Computed values

LiCeCu2P2 [P-3m1, #164] by DFT (r2SCAN) → absorption of a small sphere in water (400 to 700 nm) 13 μm²/μm³, absorption of a small sphere in water (700 to 1350 nm) 2.8 μm²/μm³
AgInSe2(110) deposited on TiS3(001) by r2SCAN+rVV10 with HSE06 band edges → valence offset (film less substrate) -0.06 eV, conduction offset (film less substrate) -0.26 eV
Fr2NbAt6 [I4/mmm, #139] by r2SCAN+rVV10 → energy above hull 0.0 meV/atom, density 7.20 g/cm³, formation energy with spin-orbit coupling -0.805 eV/atom
SrCu2As2 [P4/nmm, #129] by SevenNet-l3i5 (machine-learned potential) → formation energy -0.5 eV/atom
V2FeCu5 [P-4m2, #115] by DFT (PBEsol) → volume 12 Å³/atom
CsSc4Se6 [C2/m, #12] by DFT (r2SCAN) → density 4.49 g/cm³, energy above competing phases 4 meV/atom, cohesive energy 4.84 eV/atom, states at Fermi level 0.27 per eV per atom
defect chalcopyrite HgAl2Te4, holes by r2SCAN + SOC → Seebeck coefficient at 900 K (doping 1e+18 per cm³) 667 μV/K, Seebeck coefficient at 900 K (doping 1e+19 per cm³) 472 μV/K, Seebeck coefficient at 900 K (doping 1e+20 per cm³) 285 μV/K, Seebeck coefficient at 900 K (doping 1e+21 per cm³) 126 μV/K
Ni12In3Sb [P4/mmm, #123] by DFT (r2SCAN) → field gradient Vzz (Sb) 1.44 ×10²¹ V/m², field gradient's asymmetry (Sb) 0.00, quadrupole coupling size (Sb) 18.9 MHz, highest NQR line (Sb) 5.68 MHz
Y5Ir2O12 [C2/m] by DFT (r2SCAN) → elastic constant (C44) 55.4 GPa, elastic constant (C55) 70.9 GPa, elastic constant (C66) 59.3 GPa, elastic constant (C15) 10.8 GPa, elastic constant (C25) -3.3 GPa, elastic constant (C35) -3.8 GPa
AgFeP2O7 [P21/c] by r2SCAN+U and HSE06 → strongest infrared line 1087 cm-1, strongest infrared line's intensity 2061 km/mol, total infrared intensity 10027 km/mol, highest polar longitudinal frequency 1245 cm-1
CrRhO4 [P21/c, #14] by r2SCAN+U → states at the Fermi level per eV per atom of its element (Cr 3d) 0.22, states at the Fermi level per eV per atom of its element (Rh 4d) 0.23, states at the Fermi level per eV per atom of its element (O 2p) 0.11
Mg4ZnS3Se2 [R3m, #160], -1% biaxial strain in the (0001) plane by vdW-DF-cx → energy relative to the unstrained cell 1.379 meV/atom, mean in-plane stress, positive in tension -0.988 GPa
RaNp(PO4)2 [C2/c, #15] by hybrid DFT (HSE06) → calculated band gap 3.8 eV
CaCuIn2 [Cmcm] by DFT (r2SCAN) → field gradient Vzz (Ca) 1.51 ×10²¹ V/m², field gradient's asymmetry (Ca) 0.69, quadrupole coupling size (Ca) 1.49 MHz, highest NQR line (Ca) 0.302 MHz, field gradient Vzz (Cu) -1.29 ×10²¹ V/m², field gradient's asymmetry (Cu) 0.70
SrHfO3 (strontium hafnium oxide) [P4mm, #99] by DFT (r2SCAN) → bulk over shear modulus 1.76, longitudinal sound speed 6.30 km/s, transverse sound speed 3.59 km/s, mean sound speed 3.99 km/s, Debye temperature 493 K, minimum lattice thermal conductivity 1.3 W/(m K); vs measured: SrHfO3 (orthorhombic perovskite, Pnma): longitudinal speed of sound = 6118 m/s, or 6.118 km/s (ceramic, 298 K, 91% dense, ultrasonic pulse-echo), transverse speed of sound = 3531 m/s (ceramic, 298 K, 91% dense, ultrasonic pulse-echo), Debye temperature = 490 K (ceramic, from elastic constants, 91% dense, ultrasonic pulse-echo)
YGaCO [R-3m, #166], on the lattice of YAlCO by hybrid DFT (HSE06) → lowest optical phonon at the zone centre (negative if imaginary) 94.42 cm⁻¹
CaMg2As2 [P-3m1, #164], neutral missing As atom (V(As)), As-rich by DFT (r2SCAN) → formation energy 4.5 eV
Ba3FeIr2O9 [P63/mmc, #194] by hybrid DFT (HSE06) → calculated band gap 0.0 eV
C4H4CdN4O6 (0 0 1) [P21/c, #14], terminated by O (out of CHO), with O, N (out of HN), O (out of HO) and O beneath, from the bulk band edges by hybrid DFT (HSE06) → surface electron affinity 5.0 eV
Ba3Ag2S4 [C2/m, #12] by r2SCAN+rVV10 (remark: without LO-TO splitting) → highest zone-center phonon frequency 257 cm-1
NbRu3 [Pmm2, #25] by hybrid DFT (HSE06) → density of states within about 0.2 eV of the Fermi level 0.796 states/eV per atom, mean Fermi velocity 4.483 10⁵ m/s
BaY2O4 (barium yttrium oxide) [Pnma, #62] by DFT (r2SCAN) → vibrational free energy (50 K) 51 meV/atom, vibrational free energy (100 K) 49 meV/atom, vibrational free energy (200 K) 37 meV/atom, vibrational free energy (298 K) 17 meV/atom, vibrational free energy (600 K) -84 meV/atom, vibrational free energy (1000 K) -276 meV/atom
LaS2 (lanthanum disulphide) [Pnma, #62] by HISS → calculated smallest direct gap 2.245 eV
CsLa2Ag3S5 [Cmcm, #63] by r2SCAN+rVV10 → distance to the next valence band 0.00 eV
Na2AgSrBr5 [Cmc21, #36] by r2SCAN+rVV10 → field gradient Vzz (Ag) -5.27 ×10²¹ V/m², field gradient's asymmetry (Ag) 0.00, field gradient Vzz (Sr) 1.97 ×10²¹ V/m², field gradient's asymmetry (Sr) 0.83, quadrupole coupling size (Sr) 14.5 MHz, highest NQR line (Sr) 2.28 MHz
Mg5Au4Zn [P4/mmm, #123] by DFT (r2SCAN) → permittivity at 633 nm (ε1) -32, permittivity at 633 nm (ε2) 12
Rh2CuGa [P4/mmm] by DFT (r2SCAN) → electrons per atom (filled shells, Rh 4d) 8.4, band centre from the Fermi level (filled shells, Rh 4d) -2.46 eV, electrons per atom (filled shells, Cu 3d) 9.6, band centre from the Fermi level (filled shells, Cu 3d) -2.61 eV, electrons per atom (filled shells, Ga 4s) 1.1, band centre from the Fermi level (filled shells, Ga 4s) -7.40 eV
LaFeC2 [P41, #76] by DFT (r2SCAN) → volume 14 Å³/atom
LaScO3(111) deposited on SnSe(100) [Pnma] by r2SCAN+rVV10 with HSE06 band edges → valence offset (film less substrate) -2.71 eV, conduction offset (film less substrate) 2.15 eV
PuHCl2 [R3m, #160] by r2SCAN+rVV10 → net magnetic moment 1.2 μB/atom
Fe2GeSi [P4/mmm] by r2SCAN+rVV10 → shear modulus 89 GPa, Young's modulus 239 GPa
hexagonal barium dibromide by r2SCAN+rVV10 shifted to the HSE06 gap → onset of direct absorption at 1 per μm 5.71 eV, calculated onset above band gap 0.78 eV, onset of direct absorption at 10 per μm 6.23 eV, direct absorption at 589 nm 0.00 per μm, efficiency of an ideal solar cell 0.5 μm thick by direct absorption 0.0 %